Computed values

r2SCAN predicts that K2Pd(IO3)6 (space group R-3, rhombohedral) has an average Bader volume per K atom of 19.5 Å3, an average Bader volume per Pd atom of 10.9 Å3, an average Bader volume per I atom of 16.2 Å3 and an average Bader volume per O atom of 14.9 Å3. r2SCAN+rVV10 gives C12H10Li2O6 (space group C2/c, monoclinic) an average Bader volume per Li atom of 3.1 Å3, an average Bader volume per H atom of 4.7 Å3, an average Bader volume per C atom of 10.0 Å3 and an average Bader volume per O atom of 18.0 Å3. r2SCAN+rVV10 gives Ba2ScTaSe6 (space group R-3m, rhombohedral) an average Bader volume per Ba atom of 28.6 Å3, an average Bader volume per Sc atom of 10.1 Å3, an average Bader volume per Ta atom of 12.8 Å3 and an average Bader volume per Se atom of 32.3 Å3. r2SCAN predicts that RbH2PO3 (space group P2_1/c, monoclinic) has an average Bader volume per Rb atom of 26.6 Å3, an average Bader volume per H atom of 6.2 Å3, an average Bader volume per P atom of 3.8 Å3 and an average Bader volume per O atom of 19.0 Å3.